Simulation summary

trigonal GeBiSb3Te7 in P3m1 by DFT (LDA) → unit cell volume 358.9 Å³, number of atoms in the cell 12
CaBeAsH in P3m1 by r²SCAN+SOC → unit cell volume (4 atoms) 58.49 Å³